Calculated properties

According to r2SCAN+rVV10, melt-quenched amorphous Se54Sb26Ge20 (remark: a learned potential made the glass) has a density of 4.99 g/cm³. According to r2SCAN, Pb2Cm2O7 in Fd-3m has a mean Bader charge (Pb) of 2.13 e, a mean Bader charge (Cm) of 2.17 e and a mean Bader charge (O) of -1.23 e. According to r2SCAN+rVV10, La4MgN2Ti2Zn in I4/mmm has a formation energy of -0.77 eV/atom. At the r2SCAN+rVV10 level, As4Au2Sr3 in C2/m shows a unscreened plasma energy of free electrons of 1.91 eV, a least unscreened plasma energy over polarisations of 0.47 eV, a lowest plasmon of 13.01 eV, a sunlight absorbed by an opaque piece of 57 %, a daylight through a 10 nm film of 34 % and a width of hyperbolic range of 0.29 eV. At the r2SCAN+D3(BJ) level, Al3Ga5SSe7 in P3m1 (at 1.5 GPa) shows an electron effective mass of 0.60 m_e. According to PBEsol, Heusler ScCu2In in Fm-3m (+2% biaxial strain in the (001) plane, other dimensions held) (remark: without LO-TO splitting) has a highest zone-center phonon of 224 cm-1. According to r2SCAN, Li4PaS4 in C2/m has an energy above hull of 2 meV/atom, a cohesive energy of 4.37 eV/atom, a density of 3.16 g/cm³ and a formation energy with spin-orbit coupling of -1.646 eV/atom. At the r2SCAN level, Mn2Hf3S8 in C2/m shows a field gradient Vzz (Mn) of 2.28 ×10²¹ V/m², a field gradient's asymmetry (Mn) of 0.03, a quadrupole coupling size (Mn) of 18.2 MHz and a highest NQR line (Mn) of 5.45 MHz.